DFT results

MACE-MPA-0+D3(BJ) (machine-learned potential) predicts that the hafnium chloride HfCl4 in P2/c has a unit cell volume of 278.0 Å³ and a number of atoms in the cell of 10.
revTPSS gives MoRuFe2 in P4/mmm (remark: not the ground state; doubtful) a unit cell volume (Z = 1) of 49.63 Å³ and a volume per atom of 12.41 Å³.